{"formula": "Pm-3m YB6(111) covered by P63/mmc Mg(0001)", "xc": "r²SCAN+rVV10", "work of separation (WoS) [J m⁻²]": 1.22, "shortest interfacial contact distance [angstrom]": 2.36, "work function difference (Mg minus YB6) [eV]": -0.310}
{"formula": "NpI3Br", "sg": "Cmcm", "xc": "r²SCAN+rVV10", "magnetization M [μ_B/atom]": 0.0}
{"formula": "Al5NAs3Sb", "sg": "#8", "case": "Te_As (site 1 of 3), on 1 of 18 sublattice sites", "xc": "vdW-DF-cx", "remark": "doubtful: it includes the strain energy of another functional's geometry", "substitution energy [eV]": 0.6}
{"formula": "Al2GeO5", "sg": "#63", "xc": "DFT-r2SCAN", "incompressibility [GPa]": 217}